{"formula": "BaPt2Li4", "sg": "I4/mmm", "xc": "HSE06", "remark": "without LO-TO splitting", "top zone-centre optical mode [cm-1]": 423}
{"formula": "YbMn2Sb2", "sg": "P-3m1", "xc": "PBEsol", "remark": "without LO-TO splitting", "top zone-centre optical mode [cm-1]": 229}
{"formula": "TiNH", "sg": "F-43m", "xc": "B1WC", "remark": "without LO-TO splitting", "top zone-centre optical mode [cm-1]": 1152}
{"formula": "ordered MoTe0.5Se1.5", "sg": "P3m1", "xc": "r2SCAN+rVV10", "remark": "without LO-TO splitting", "top zone-centre optical mode [cm-1]": 348}
{"formula": "SnN2F4", "sg": "P-1", "xc": "r2SCAN+rVV10", "remark": "has imaginary modes; without LO-TO splitting", "top zone-centre optical mode [cm-1]": 2412}
{"formula": "Cs2TiBr5I", "sg": "I4mm", "case": "+1% (110) biaxial strain", "xc": "PBEsol", "remark": "without LO-TO splitting", "top zone-centre optical mode [cm-1]": 255}
{"formula": "BiCdO3", "sg": "R3", "xc": "r2SCAN", "remark": "without LO-TO splitting", "top zone-centre optical mode [cm-1]": 574}
{"formula": "Y3AlO", "sg": "Pm-3m", "xc": "WC", "remark": "without LO-TO splitting", "top zone-centre optical mode [cm-1]": 434}